CaSc2Te4 (P2/m)
functional: HSE06 with spin-orbit coupling
HSE06 direct–fundamental gap difference including SOC: 0.00 eV
HSE06 band gap reduction due to spin-orbit coupling: 0.31 eV